LDA predicts that ordered Mg$_{0.2}$Cd$_{0.8}$Te (I$\bar{4}$m2, No. 119) has a unit cell volume of 659.5 Å³, a number of atoms in the cell of 20 and a volume per atom of 32.97 Å³.
HSE06 predicts that TaAu (P4/nmm, No. 129) has a unit cell volume of 69.98 Å³ and a number of formula units Z of 2.
SevenNet-l3i5 (machine-learned potential) gives LaSi$_{2}$NbO$_{8}$ (I$\bar{4}$m2, No. 119) a unit cell volume (Z = 2) of 291.3 Å³.
rVV10 predicts that C$_{6}$H$_{4}$F$_{8}$N$_{2}$O$_{6}$ (P$\bar{1}$, No. 2) has a cell volume V of 271.9 Å³, a number of atoms in the cell of 26 and a volume per atom of 10.46 Å³.
r2SCAN gives Hf$_{3}$O$_{3}$N$_{2}$ (Cmcm, No. 63) a unit cell volume (32 atoms) of 446.4 Å³.
r2SCAN gives AgHg$_{2}$BSe$_{4}$ (Pmn2$_{1}$, No. 31) a cell volume of 385.3 Å³ and a number of atoms in the cell of 16.
LDA predicts that TaWS$_{3}$Se (P3m1, No. 156) has a cell volume (Z = 1) of 109.0 Å³.
PBEsol gives Sc$_{3}$Zr (P4/mmm, No. 123) a volume of the conventional unit cell (4 atoms) of 92.35 Å³.